First-principles data

Cu2Ir4TiZr in #123 by MACE-MPA-0 (machine-learned potential) => unit cell volume (16 atoms) 234.6 Å³
C18H18CoN4O6 in #2 by r2SCAN+rVV10 => unit-cell volume (47 atoms) 437.6 Å³
AlFe2Tb in #164 by PBE => unit cell volume 396.5 Å³, number of formula units Z 6, volume per atom 16.52 Å³
MnB in Cmcm by r2SCAN => volume of the unit cell 66.72 Å³, number of formula units Z 4, volume per atom 8.340 Å³
HgLi2GeSe4 in #31 by r2SCAN => unit cell volume (Z = 2) 397.6 Å³
SnMgP2 in #122 by r2SCAN => cell volume 400.2 Å³, number of atoms in the cell 16
Cd2I3Br in #36 by HSE06 => unit cell volume 1200 Å³, number of formula units Z 4
Si3Ge2Sn in P3m1 by SevenNet-l3i5 (machine-learned potential) => volume of the unit cell (Z = 1) 142.2 Å³, volume per atom 23.70 Å³